Y2GeI2 (R-3m) was studied in r2SCAN+D4, where its density equals 5.08 g/cm³ and its energy above competing phases equals -58 meV/atom. Within HSE, Au2GaBSe4 (Ama2) (remark: doubtful: it includes the strain energy of another functional's geometry) is found to have a formation energy of -0.14 eV per atom. Within HSE, C24H24N10O8Zn (P-1) is found to have a theoretical band gap of 3.19 eV. Within r²SCAN, Cu3RuO4 (P-1) is found to have a formation energy of -0.76 eV per atom. Mn on W's site in W2MoSe2S4 (P-6m2) was studied in r2SCAN+rVV10 with HSE06 band edges, where its zero phonon line (hole capture at charge -1) equals 0.92 eV, its relaxation energy (hole capture at charge -1) equals 0.10 eV, its mean phonon energy (hole capture at charge -1) equals 17 meV, its lower bound on the Huang Rhys factor (hole capture at charge -1) equals 5.5, its classical barrier to nonradiative capture (hole capture at charge -1) equals 1.79 eV and its emission peak if radiative (hole capture at charge -1) equals 0.83 eV. cubic RbCaF3(110) covered by tetragonal AlInP2(112) [zincblende (110)] was studied in r2SCAN+rVV10, where its work of separation equals 1.01 J/m², its shortest distance across equals 1.75 Å and its interface dipole equals 1.01 eV. Within r2SCAN+U, SrV(BO3)2 (P-1) is found to have a mean Bader charge (Sr) of 1.70 e, a mean Bader charge (V) of 2.31 e, a mean Bader charge (B) of 2.42 e and a mean Bader charge (O) of -1.47 e. V2WMo2 (C2/m) was studied in r²SCAN, where its permittivity at 633 nm (ε1) equals -1.2 and its permittivity at 633 nm (ε2) equals 28. Within r2SCAN+rVV10, the (112) face of C4H14Br4N2Pb (P-1) (terminated by 2 Br, with H7Br beneath, from the bulk band edges) is found to have a surface ionization energy of 5.94 eV. Sc5Pt4Zn (P4/mmm) was studied in r²SCAN, where its bulk modulus equals 132 GPa. Within r2SCAN+rVV10, Na2In2SnSe6 (C2/m) is found to have a field gradient Vzz (Na) of -0.25 ×10²¹ V/m², a field gradient's asymmetry (Na) of 0.22, a quadrupole coupling size (Na) of 0.626 MHz, a highest NQR line (Na) of 0.315 MHz, a field gradient Vzz (In) of 1.69 ×10²¹ V/m² and a field gradient's asymmetry (In) of 0.01. Within r²SCAN, the (0001) face of Ba2BiNbO6 (R-3) is found to have a surface energy of 0.64 J/m². LuTaN2O (Pmc21) was studied in PET-OMat-S (machine-learned potential), where its lowest optical phonon at the zone centre (negative if imaginary) equals 70.29 cm⁻¹. silicon carbide (P3m1) (under uniaxial strain of +2% in the [1-100] direction) was studied in GGA-PBEsol, where its onset of strong absorption (10 per μm) equals 4.477 eV, its reflectance at 589 nm equals 23.14 %, its refractive index at 589 nm equals 2.854, its extinction coefficient at 589 nm equals 0.000, its refractive index at 193 nm equals 4.067 and its extinction coefficient at 193 nm equals 2.310. In experiments on unstrained SiC (α, P63mc), the refractive index is 2.55. C20H23N3O6S2 (P1) was studied in r2SCAN+rVV10, where its mean Bader basin volume (C) equals 10.6 Å³, its mean Bader basin volume (H) equals 5.6 Å³, its mean Bader basin volume (O) equals 17.4 Å³, its mean Bader basin volume (N) equals 10.0 Å³ and its mean Bader basin volume (S) equals 16.4 Å³. Within r²SCAN, NaLaCo4P4 (P4/mmm) is found to have a quadrupole coupling size (La) of 21.4 MHz, a highest NQR line (La) of 4.58 MHz, a field gradient Vzz (Co) of -1.64 ×10²¹ V/m², a field gradient's asymmetry (Co) of 0.47, a quadrupole coupling size (Co) of 16.6 MHz and a highest NQR line (Co) of 3.48 MHz.